First-principles data

Within DFT (r2SCAN), MgLiPO4 [#62] is found to have an energy above hull of 0.0 meV/atom, a cohesive energy of 5.35 eV/atom and a density of 3.01 g/cm³. Within r2SCAN+U, PuInNa2I6 [#146] is found to have an energy above hull of 23 meV/atom and a density of 4.57 g/cm³. AlNdGe2O7 [#14] was studied in DFT (r2SCAN) (remark: 4f levels left out), where its energy above hull equals 0.0 meV/atom and its density equals 5.32 g/cm³. Within r2SCAN+rVV10, PbSe2 [#205] is found to have an energy above hull of 67 meV/atom, a cohesive energy of 3.21 eV/atom, a density of 6.56 g/cm³ and a formation energy with spin-orbit coupling of -0.314 eV/atom. Within DFT (r2SCAN), TiSrTeO6 [#149] is found to have an energy above hull of 0.0 meV/atom, a cohesive energy of 5.32 eV/atom, a density of 4.76 g/cm³ and a formation energy with spin-orbit coupling of -2.448 eV/atom. C4H6O2N2 [#7] was studied in r2SCAN+rVV10, where its energy above hull equals 248 meV/atom, its cohesive energy equals 4.62 eV/atom and its density equals 1.49 g/cm³. BaAg2O4 [I41/a] was studied in DFT (r2SCAN), where its energy above hull equals 0.0 meV/atom, its cohesive energy equals 3.81 eV/atom and its density equals 6.55 g/cm³. Experimentally, FeBiO3 (R3c) has a density of 8.37 g/cm³. FeBiO3 [#15] was studied in r2SCAN+U, where its energy above hull equals 14 meV/atom, its density equals 8.36 g/cm³ and its formation energy with spin-orbit coupling equals -1.432 eV/atom. Nb2S2IBr [#44] was studied in r2SCAN+rVV10, where its energy above hull equals 17 meV/atom, its cohesive energy equals 4.92 eV/atom, its density equals 5.30 g/cm³ and its formation energy with spin-orbit coupling equals -1.142 eV/atom. Within r2SCAN+rVV10, Eu2SeBr2 [P-3m1] is found to have an energy above hull of 44 meV/atom, a cohesive energy of 4.39 eV/atom and a density of 5.61 g/cm³. Within DFT (r2SCAN), SrGe4O9 [#150] is found to have an energy above hull of 0.0 meV/atom, a cohesive energy of 5.14 eV/atom and a density of 4.87 g/cm³. Within DFT (r2SCAN), BaB4Se7 [#31] is found to have an energy above hull of 21 meV/atom, a cohesive energy of 4.28 eV/atom and a density of 5.10 g/cm³. CuBa3Sb2O9 [#12] was studied in DFT (r2SCAN), where its energy above hull equals 7 meV/atom, its cohesive energy equals 4.88 eV/atom, its density equals 6.99 g/cm³ and its formation energy with spin-orbit coupling equals -2.163 eV/atom. AmKSiSe4 [#4] was studied in r2SCAN+rVV10 (remark: One compound that might be among its lowest competing phases, Am12Si5Se28 (structure by analogy, space group P1, with 45 atoms in its primitive cell), went uncalculated, so the energy above the hull may be too low), where its energy above hull equals 0.0 meV/atom. ZnNiVO9P2 [#62] was studied in r2SCAN+U, where its energy above hull equals 38 meV/atom and its density equals 3.99 g/cm³. In experiments on AgGdSe2 (tetragonal, AgYbS2 type, I41md), the density is 7.03 g/cm³ (X-ray). AgGdSe2 [#109] was studied in r2SCAN+rVV10, where its energy above hull equals 38 meV/atom, its cohesive energy equals 4.58 eV/atom and its density equals 7.14 g/cm³.